{"formula": "Ag1 Ga3 Gd2", "sg": "P3m1, no. 156", "xc": "DFT (r2SCAN)", "unit cell volume [Å³]": 127.9, "number of formula units Z": 1}
{"formula": "LaNbO2F4", "sg": "P63/m", "xc": "r2SCAN+rVV10", "unit cell volume (Z = 6) [Å³]": 685.4}
{"formula": "Ni1 Pt7", "sg": "P2/m, no. 10", "xc": "MEAM (force field)", "unit cell volume (Z = 1) [Å³]": 116.7}
{"formula": "Mg1 Sb2", "sg": "P-3m1, no. 164", "xc": "DFT (r2SCAN)", "unit cell volume (Z = 1) [Å³]": 82.44, "volume per atom [Å³]": 27.48}
{"formula": "Mg1 Pb2 S4 Sn1", "sg": "Pmm2, no. 25", "xc": "SevenNet-0 (machine-learned potential)", "unit cell volume (8 atoms) [Å³]": 195.3}
{"formula": "Bi2FeAlO6", "sg": "Pmm2", "xc": "rev-vdW-DF2", "remark": "not the ground state", "unit cell volume (Z = 1) [Å³]": 127.8, "volume per atom [Å³]": 12.78}
{"formula": "I1 Li1", "sg": "P-3m1, no. 164", "xc": "vdW-DF3-opt1", "unit cell volume (4 atoms) [Å³]": 125.4}
{"formula": "Mn1 V3", "sg": "Cmmm, no. 65", "xc": "DFT (PBE)", "unit cell volume [Å³]": 101.2, "number of atoms in the cell": 8}
{"formula": "C1 Ge1", "sg": "P42/mnm, no. 136", "xc": "GFN1-xTB (tight binding)", "unit cell volume [Å³]": 104.9, "number of atoms in the cell": 8, "volume per atom [Å³]": 13.12}
{"formula": "Hf2 S8 Sn1 Ta1", "sg": "P3m1, no. 156", "xc": "DFT (LDA)", "unit cell volume [Å³]": 243.0, "number of atoms in the cell": 12}
{"formula": "ordered InP0.25As0.75", "sg": "Cm, no. 8", "xc": "DFT (PBEsol)", "unit cell volume (16 atoms) [Å³]": 440.1}
{"formula": "Ag2 Ge1 Si1 Te4", "sg": "Fmm2, no. 42", "xc": "DFT (LDA)", "unit cell volume [Å³]": 908.5, "number of formula units Z": 4, "volume per atom [Å³]": 28.39}